Simulation summary

crystal  symmetry  functional  remark  result
monolayer antimony telluride on an yttrium(0001) electrode  -  r2SCAN+rVV10  the sheet didn't stay whole  unrelaxed work of adhesion 3.64 J m-2; interfacial separation d_int 2.41 Å; WF of the contact 3.31 eV; change in vacuum level upon adsorption of the 2D material 1.29 eV
Hf3Ti9Ga4N2  Fmmm  rMS-RPBEl  -  D(E) averaged from about 0.4 eV below to about 0.4 eV above EF 0.977 states/eV per atom
barium fluoride (110) (Fm-3m)/calcium selenide (100) (Fm-3m)  -  r2SCAN+rVV10  -  work of separation (WoS) 0.650 J m-2; closest atomic contact across the interface 2.44 Å; interfacial dipole -2.45 eV
Pd-Ag-Zn compound Pd6AgZn5  #71  DFT (r2SCAN)  -  σ_abs/V for a small spherical nanoparticle in water at λ = 400–700 nm 23 μm²/μm³; σ_abs/V for a small spherical nanoparticle in water at λ = 700–1350 nm 5.2 μm²/μm³